{"compound": "Ti₅WRe₆", "space_group": "Immm", "method": "DFT-r2SCAN", "cell volume V (24 atoms) [Å³]": 360.5, "volume per atom [Å³]": 15.02}
{"compound": "La₂PdAu₃Sn₄", "space_group": "P4̄m2", "method": "DFT-r2SCAN", "cell volume V (10 atoms) [Å³]": 240.8, "volume per atom [Å³]": 24.08}
{"compound": "Pd₂TlTe", "space_group": "P6̄m2", "method": "r2SCAN+rVV10", "conventional cell volume (Z = 1) [Å³]": 84.32}
{"compound": "Ni₃P (trinickel phosphide)", "space_group": "Pm3̄m", "method": "MS2", "conventional cell volume (Z = 1) [Å³]": 40.74, "volume per atom [Å³]": 10.18}
{"compound": "C15 Au₂Na", "method": "DFT-PBE", "unit-cell volume [Å³]": 499.0, "number of atoms in the cell": 24, "volume per atom [Å³]": 20.79}
{"compound": "Sr₃Pb", "space_group": "Pm3̄m", "method": "DFT-PBE", "volume of the conventional unit cell [Å³]": 160.5, "number of atoms in the cell": 4}
{"compound": "BaSm₂ZnO₅", "space_group": "Pnma", "method": "RPBE", "conventional cell volume [Å³]": 555.1, "number of formula units Z": 4}
{"compound": "NaInAs", "space_group": "C2/m", "method": "DFT-PBEsol", "unit-cell volume [Å³]": 319.1, "number of atoms in the cell": 12}
{"compound": "Sr₃Li₄Si₂", "space_group": "C2/m", "method": "DFT-PBEsol", "unit cell volume (18 atoms) [Å³]": 443.1}
{"compound": "Rb₃Te₂Se", "space_group": "P3", "method": "vdW-DF2", "volume of the conventional unit cell [Å³]": 575.3, "number of atoms in the cell": 12, "volume per atom [Å³]": 47.94}
{"compound": "Nb₂NO", "space_group": "R3̄m", "method": "DFT-PBE", "unit cell volume (hexagonal axes) [Å³]": 136.6, "number of formula units Z": 3}
{"compound": "SiGe", "space_group": "P3̄m1", "method": "DFT-PBEsol", "cell volume (4 atoms) [Å³]": 85.14, "volume per atom [Å³]": 21.28}